orthorhombic ZnS (#36) was studied in DFT-PBEsol, where its volume of the conventional unit cell equals 154.0 Å³ and its number of atoms in the cell equals 8. double perovskite Sr2AlTaO6 (Fm-3m) was studied in DFT (LDA), where its volume of the unit cell (Z = 4) equals 459.1 Å³ and its volume per atom equals 11.48 Å³. orthorhombic Cs₂AgF₄ (#64) was studied in rev-vdW-DF2, where its volume of the conventional unit cell (28 atoms) equals 592.5 Å³. Within DFT-r2SCAN, hexagonal Ca₂Lu₃Bi₃ (#193) is found to have a unit-cell volume of 455.5 Å³ and a number of atoms in the cell of 16. CsSnFBr2 (P21/m) was studied in r²SCANh+SOC, where its unit-cell volume (10 atoms) equals 318.5 Å³. Within PET-OMAD-S (machine-learned potential), SiSn (P-6m2) is found to have a cell volume V of 107.4 Å³ and a number of atoms in the cell of 4. orthorhombic AlIn₃Sb₂As₂ (#35) was studied in DFT-PBE, where its conventional cell volume equals 496.8 Å³, its number of formula units Z equals 2 and its volume per atom equals 31.05 Å³. Within DFT-PBEsol, tetragonal IrHg₂ (#123) is found to have a unit cell volume (Z = 1) of 63.44 Å³.